Calculated properties

formula  symmetry  theory  result
SrLaInSn  F-43m  LDA (VWN)  D(E) averaged from about 0.2 eV below to about 0.2 eV above EF 0.721 states/eV per atom; average vF 5.332 10⁵ m/s
FeSeF7  C2  r²SCAN+U+rVV10  volume 14.1 Å^3/atom